First-principles data

We ran r2SCAN on TaNi9Ge2 (P4/mmm) and found that its width of the photon-energy range with hyperbolic dispersion is 0.00 eV and its interband ε_2 averaged over 800–2500 nm is 52.

We ran r2SCAN on CaPt2Al4 (Pnma) and found that its width of the photon-energy range with hyperbolic dispersion is 0.00 eV and its interband ε_2 averaged over 800–2500 nm is 52.